crystal, symmetry, theory, width of the photon-energy range with hyperbolic dispersion [eV], interband ε_2 averaged over 800–2500 nm
CaY3Cu4, R-3m, r²SCAN, 0.00, 26
FeCoNi₂, "Cmmm, no. 65", r²SCAN, 0.00, 29
BaSr₂In₄, "Immm, no. 71", r²SCAN, 0.34, 17
NiRhSe4, P2/m, r2SCAN+rVV10, 0.00, 36
Sr2RhGa7, P-4m2, r²SCAN, 0.00, 28
La2Au4Ga3Ge, P-4m2, r²SCAN, 0.00, 31
Ag₂CuAl, "P4mm, no. 99", r²SCAN, 0.00, 30
Cr2TaO6, P-31m, r2SCAN+U, 0.00, 3.5
Sr₂SnSb₂, "P4/mbm, no. 127", r2SCAN+rVV10, 0.00, 17
Mg6Rh2Ir, P-3m1, r²SCAN, 0.00, 32
calcium tetraboride, "P4/mbm, no. 127", r²SCAN, 0.00, 5.7
Ba₃Rh₄Si₁₆, "I4/mmm, no. 139", r²SCAN, 0.00, 43